Simulation summary

r2SCAN+U gives F6 Fe1 Mg2 (space group P42/mnm, #136) (remark: the magnetic order is undecided) a site magnetic moment (max.) of 3.48 Bohr magnetons, a μ0M of 0.46 T and an energy gain of the FM state over the most stable alternative spin configuration of 0.0 meV per magnetic atom.

r2SCAN+rVV10 gives Np2 O2 Sb1 (space group I4/mmm, #139) a site magnetic moment (max.) of 3.16 Bohr magnetons, a μ0M of 0.00 T, an absolute DOS spin polarization at EF of 0.00 % and an energy gain of the FM state over the most stable alternative spin configuration of -85 meV per magnetic atom.

DFT-r2SCAN gives Mn1 Ni4 Th1 (space group Cmmm, #65) a site magnetic moment (max.) of 3.49 Bohr magnetons, a μ0M of 0.62 T, an absolute DOS spin polarization at EF of 29 % and an energy gain of the FM state over the most stable alternative spin configuration of 63 meV per magnetic atom.

DFT-r2SCAN gives P4 V6 Zr1 (space group P-6m2, #187) a site magnetic moment (max.) of 0.89 Bohr magnetons, a μ0M of 0.18 T and an absolute DOS spin polarization at EF of 27 %.

DFT-r2SCAN predicts that Fe1 N4 Sr3 Y1 (space group P21, #4) has a site magnetic moment (max.) of 2.12 Bohr magnetons, a μ0M of 0.00 T and an energy gain of the FM state over the most stable alternative spin configuration of -33 meV per magnetic atom.

DFT-r2SCAN gives Sc2CoRh (space group P4/mmm) a site magnetic moment (max.) of 1.29 Bohr magnetons, a μ0M of 0.00 T, an absolute DOS spin polarization at EF of 0.00 % and an energy gain of the FM state over the most stable alternative spin configuration of -42.8 meV per magnetic atom.

HSEsol predicts that Bi12 Ni1 O28 Ta3 (space group P1, #1) (remark: the magnetic order is undecided) has a site magnetic moment (max.) of 0.27 Bohr magnetons and a μ0M of 0.02 T.

DFT-r2SCAN gives Fe7 Mo1 P8 Se8 (space group P1, #1) (remark: the magnetic order is undecided) a site magnetic moment (max.) of 0.92 Bohr magnetons, a μ0M of 0.06 T and an energy gain of the FM state over the most stable alternative spin configuration of 0.0 meV per magnetic atom.

vdW-DF3-opt2 gives Bi1 Mo1 O4 (space group Pnna, #52) (remark: the magnetic order is undecided) a site magnetic moment (max.) of 0.28 Bohr magnetons, a μ0M of 0.00 T, an absolute DOS spin polarization at EF of 0.00 % and an energy gain of the FM state over the most stable alternative spin configuration of -4 meV per magnetic atom.

DFT-r2SCAN gives Au1 Co2 Pt1 Ta3 (space group Cmmm, #65) a site magnetic moment (max.) of 1.73 Bohr magnetons, a μ0M of 0.00 T, an absolute DOS spin polarization at EF of 0.00 % and an energy gain of the FM state over the most stable alternative spin configuration of -8 meV per magnetic atom.

DFT-r2SCAN gives Cu3 Mo1 O6 (space group R3c, #161) a site magnetic moment (max.) of 0.64 Bohr magnetons, a μ0M of 0.11 T and an energy gain of the FM state over the most stable alternative spin configuration of -29 meV per magnetic atom.

DFT-r2SCAN gives Bi1 Pb3 Te4 (space group Pm-3m, #221) (remark: the magnetic order is undecided) a site magnetic moment (max.) of 0.06 Bohr magnetons, a μ0M of 0.00 T, an absolute DOS spin polarization at EF of 4 % and an energy gain of the FM state over the most stable alternative spin configuration of 0.0 meV per magnetic atom.